Computed values

We ran r²SCAN on a (101)-oriented anatase titanium dioxide surface [I41/amd, No. 141] and found that its surface energy per unit area is 0.67 J m-2. Experiment gives TiO2 (anatase, I41/amd) a mean surface energy of 0.7 J/m². When a (010)-oriented Pb3S2Te surface [C2/c, No. 15] (t_film = 13.0 Å) is calculated with MACE-MPA-0 (machine-learned potential), the surface energy per unit area is 0.13 J m-2. We ran HSE06 on a (100)-oriented In2Se5 surface [I4/m, No. 87] (t_film = 10.9 Å) (remark: doubtful: it includes the strain energy of another functional's geometry) and found that its surface energy per unit area is 0.12 J m-2. When a (21-31)-oriented AlB2-type yttrium diboride surface [P6/mmm, No. 191] is calculated with r²SCAN, the surface energy per unit area is 1.98 J m-2. We ran PBEsol on a (110)-oriented La3Cu3P4 surface [I-43d, No. 220] (remark: perhaps lowered by a distortion) and found that its surface energy per unit area is 1.03 J m-2. When the (131) surface of YNiSi2 [Cmcm] (ending in Ni over Si) is calculated with r²SCAN, the surface energy per unit area is 1.43 J m-2. When a (10-10)-oriented MnIr3Al2 surface [P-3m1, No. 164] (t_film = 11.0 Å) is calculated with HSE06 (remark: doubtful: it includes the strain energy of another functional's geometry), the surface energy per unit area is 2.82 J m-2. When a (001)-oriented CsFSI surface [P21/c, No. 14] (top layer F, then O) is calculated with r²SCAN, the surface energy per unit area is 0.09 J m-2.